compound; space group; system; method; shear modulus (VRH average) [GPa]; aggregate Young's modulus Y (VRH) [GPa]; elastic constant C11 [GPa]; elastic constant C12 [GPa]; elastic constant C13 [GPa]
Sc3AlN4; I4/mmm; -0.5% biaxial strain in the (001) plane; DFT (PBEsol); 169.4; 406.6; 432.8; 116.9; 127.1